Calculated properties

crystal & symmetry & system & functional & remark & result \\
\hline
Au$_2$GeTe$_3$ & Cmc2$_1$, no. 36 & - & r2SCAN+rVV10 & - & plasma frequency 0.32 eV; rms Fermi velocity 2.14 ×10⁵ m/s; lowest plasma frequency 0.25 eV; highest plasma frequency 0.42 eV; resistivity times mean free path along best axis 692 ×10⁻¹⁶ Ω m² \\
NbPd$_2$ & Immm, no. 71 & - & HISS & - & density of states within about 0.2 eV of the Fermi level 0.467 states/eV per atom; mean Fermi velocity 6.998 10⁵ m/s \\
BaOTeZn & P6$_3$mc, no. 186 & mobile electrons & r2SCAN + spin-orbit coupling & - & highest power factor over relaxation time (300 K) 16 ×10¹⁰ W/(m K² s); highest power factor over relaxation time (600 K) 46 ×10¹⁰ W/(m K² s); highest power factor over relaxation time (900 K) 82 ×10¹⁰ W/(m K² s) \\
Th3P4-type As$_4$Th$_3$ & - & temperature: 600, bands: hse06, carriers: electrons, doping: 19 & strained cells' levels (r2SCAN, without spin-orbit coupling) & - & electrons' deformation potential 3.4 eV \\
Sr2Hf7O16 & R-3 & - & an optimally tuned hybrid (PBE-based) & - & tuned share of exact exchange at short range 28.0 %; spread of the Wannier function that it's tuned on 1.19 Å² \\
O$_8$SiZr$_3$ & I$\bar{4}$2m, no. 121 & Si antisite on the Zr site, Wyckoff position 4d (0, 0.5, 0.25), growth conditions most favorable for the defect & r2SCAN with HSE06 band edges & - & formation energy with Fermi level in mid gap 1.44 eV \\
orthorhombic AlGaN$_2$(100) [wurtzite (11-20)] covered by tetragonal BaCu$_2$O$_2$(100) & - & - & r2SCAN+rVV10 & - & work of separation 2.08 J/m²; shortest distance across 1.85 Å; interface dipole -2.44 eV \\
zircon-type ZrSiO$_4$(100) covered by cubic Li$_2$Se(110) & - & - & r2SCAN+rVV10 & - & work of separation 1.13 J/m²; shortest distance across 1.94 Å; interface dipole -0.456 eV \\
AgIn$_{12}$La$_4$ & Im$\bar{3}$m, no. 229 & - & r2SCAN & - & mean Bader charge (La) 1.30 e; mean Bader charge (Ag) -0.49 e; mean Bader charge (In) -0.39 e \\
Fe$_2$S$_3$V & P2$_1$/m, no. 11 & - & r2SCAN+rVV10 & - & mean Bader charge (Fe) 0.75 e; mean Bader charge (V) 1.33 e; mean Bader charge (S) -0.94 e \\
V$_8$W$_3$Zr & P3m1, no. 156 & - & r2SCAN & - & colour CIELAB (L*) 82; colour CIELAB (a*) 0.00; colour CIELAB (b*) 0.00; colour CIELAB (C*) 1 \\
Cs$_3$F$_9$Fe$_2$ & P6$_3$/mmc, no. 194 & - & HSE06 & - & electronic permittivity 2.28; refractive index 1.51; birefringence 0.010; reflectance below the gap 0.041; electronic polarisability 18.3 Å³ per formula unit \\
La4BiAs2Se & P2/m & - & r2SCAN+rVV10 & - & band centre from the Fermi level (filled shells, Bi 6p) -2.08 eV; electrons per atom (filled shells, As 4s) 1.5; band centre from the Fermi level (filled shells, As 4s) -10.44 eV; electrons per atom (filled shells, As 4p) 3.8; band centre from the Fermi level (filled shells, As 4p) -2.52 eV; electrons per atom (filled shells, Se 4p) 4.6 \\
MnCN2 & R-3m & - & r2SCAN & - & highest phonon frequency 2207 cm-1; highest longitudinal phonon frequency at gamma 2207 cm-1; mean phonon frequency 537 cm-1; Debye temperature of the mean phonon frequency 1031 K; widest phonon gap 711 cm-1; zero point energy 99.9 meV/atom \\
Cr$_5$VW$_4$ & P4/mmm, no. 123 & - & r2SCAN & - & interband ε2 (3 eV) 27; interband ε2 (5 eV) 20 \\
CuMgP$_2$Y & P3m1, no. 156 & - & r2SCAN & - & formation energy -1.06 eV/atom \\
PdSr$_3$Zn$_2$ & Pnma, no. 62 & - & r2SCAN & - & volume 30.9 Å³/atom \\
AgCu$_3$O$_2$ & R$\bar{3}$m, no. 166 & Cu-site vacancy, at the allowed chemical potentials that minimize its formation energy & r2SCAN with HSE06 band edges & - & formation energy with Fermi level in mid gap 0.95 eV \\
Rb2TeI6 & Fm-3m & - & r2SCAN + spin-orbit coupling & The undoped crystal's own electrons and holes change the coefficient by 10 μV/K or more up to 10¹⁸ per cm³ at 900 K, and the second set's often at heavier doping and lower temperature too. Those values hang on the gap, and on giving electrons and holes the same relaxation time. r2SCAN usually makes a gap too narrow. HSE06 gives these bands a gap of 1.51 eV & undoped carriers of each sign (600 K) 1.5e+15 per cm³; undoped carriers of each sign (900 K) 1.4e+17 per cm³ \\
Al$_6$RuSi$_2$ & P$\bar{6}$2m, no. 189 & - & PBEsol & - & bulk modulus 107 GPa \\
Zn3BN3 & P63/m & (11-20) surface & r2SCAN & - & surface energy 0.98 J/m2 \\
amorphous HfO2 & - & interstitial B & HSE06 & this method missed its lab check; a learned potential made the glass & standard deviation over sites of the vertical level above valence band (charge +2 to +3) 0.71 eV; standard deviation over sites of the vertical level above valence band (charge +1 to +2) 0.27 eV \\
Hf$_2$NO$_5$Ta & P$\bar{1}$, no. 2 & - & HSE06 & - & theoretical least direct gap 4.18 eV; density 10.37 g/cm³; energy above competing phases 17 meV/atom \\
(C$_2$H$_6$)(CH$_4$)(HCl)$_2$(PBrF$_2$) & P1, no. 1 & (110) face & r2SCAN+rVV10 & perhaps lowered by a distortion & surface energy 0.08 J/m2 \\
In$_2$MgNi$_3$ & Cmmm, no. 65 & - & r2SCAN & - & formation energy -0.15 eV/atom \\
B$_2$FeTa$_2$(100) surface & P4/mbm, no. 127 & terminated by B over Ta & r2SCAN & - & work function 4.23 eV \\
CdK$_2$O$_6$Se$_2$ & R$\bar{3}$m, no. 166 & - & r2SCAN & - & energy above hull 0.0 meV/atom; cohesive energy 3.67 eV/atom; density 4.16 g/cm³ \\
Al$_2$As$_2$GaP & Cm, no. 8 & - & PET-OMat-S (machine-learned potential) & - & shear modulus (Hill average) 41.69 GPa; Young's modulus (Hill average) 104.2 GPa; Poisson's ratio (Hill average) 0.249; Vickers hardness (empirical estimate) 6.296 GPa; longitudinal speed of sound in a polycrystal 5.793 km/s; transverse speed of sound in a polycrystal 3.347 km/s \\
Ba$_2$CuO$_3$ & Immm, no. 71 & -1.5% (001) biaxial strain & r2SCAN & - & lattice constant a 3.744 Å; lattice constant b 4.055 Å; lattice constant c 13.21 Å; density 6.397 g/cm³; mean distance to the nearest neighbour 2.195 Å; shortest distance from O to its first shell of neighbours 1.927 Å \\
Ni$_2$SnTe$_2$ & P6$_3$/mmc, no. 194 & - & r2SCAN+rVV10 & - & wavelength (dip in reflectance) 620 nm; reflectance (dip in reflectance) 46 % \\
La2SiO5 & P21/c & La migration by the vacancy mechanism, charge: 3, path: the easiest that leads in all three directions & r2SCAN on a learned potential's paths & - & migration barrier in all three directions 2.22 eV \\
strontium nitrate & Pa$\bar{3}$, no. 205 & - & r2SCAN & - & vibrational free energy (50 K) 101 meV/atom; vibrational free energy (100 K) 98 meV/atom; vibrational free energy (200 K) 86 meV/atom; vibrational free energy (298 K) 67 meV/atom; vibrational free energy (600 K) -20 meV/atom; vibrational free energy (1000 K) -185 meV/atom \\